Calculated properties

r2SCAN meta-GGA gives HfNiGe (Pnma) a shear modulus of 94.5 GPa, a Young's modulus of 240 GPa, a Poisson ratio of 0.27, a density of 11.3 g/cm³, a hydrostatic bulk modulus of 172 GPa and a universal anisotropy index of 0.14.

r2SCAN+U predicts that LiNi$_2$O$_4$ (Imma) has a largest atomic moment of 0.95 μB, a magnetisation of 0.18 T and a lead of parallel spins over the best other order of 3.5 meV per magnetic atom.

r2SCAN meta-GGA gives CaRhBr$_6$ (R$\bar{3}$) a formation energy of -1.16 eV per atom.

r2SCAN+U+rVV10 gives KCaMnCl$_5$ (C2/c) (remark: has imaginary modes) a most imaginary phonon frequency of -36 cm-1, a highest phonon frequency of 346 cm-1 and a highest longitudinal phonon frequency at gamma of 346 cm-1.